First-principles data

Task: estimate the DFT-r2SCAN result for hexagonal barium hydroxide bromide (P6_3mc, hexagonal).
Answer: energy separation ΔE to the next valence band 0.00 eV

Q: What does r2SCAN+rVV10 give for orthorhombic CsDyZnSe3 (Cmcm, orthorhombic)?
A: The energy separation ΔE to the next valence band is 0.06 eV.

Task: estimate the DFT-r2SCAN result for monoclinic CaY2Si2S8 (Cc, monoclinic).
Answer: energy separation ΔE to the next valence band 0.00 eV

Task: estimate the r2SCAN+rVV10 result for beta-antimony(III) bromide.
Answer: energy separation ΔE to the next valence band 0.00 eV